Calculated properties

According to r2SCAN, CuP3 (I-42d) has a shear modulus of 64.5 GPa and a Young's modulus of 160 GPa.